First-principles data

Ba4NI2Cl3 (C2, monoclinic) by r²SCAN => magnetic moment 0.00 μB per atom